DFT results

1. Ga(010) on ThO2(110) (fluorite structure): r2SCAN+rVV10 interfacial distance 2.67 Å
2. Cu2Au5Ga in I4/mmm: hybrid DFT (HSE06) theoretical band-gap energy 0.0 eV
3. SnAu5Mg4 in P4/mmm, No. 123: DFT (r2SCAN) bulk modulus 90 GPa
4. Ni3P in I-43d, No. 220, non-spin-polarized: DFT (r2SCAN) mass density 7.63 g cm⁻³, cohesive energy E_c 4.64 eV per atom, total DOS at the Fermi energy 1.081 per eV per atom; vs measured: Ni3P (I-4): density 7.66 g/cm³ (X-ray)